[r2SCAN] BiNi2La6 (Immm, No. 71): cell volume = 1099 Å³, number of formula units Z = 4
[PBEsol] Al2YLaO6 (P3m1, No. 156): unit cell volume (10 atoms) = 117.5 Å³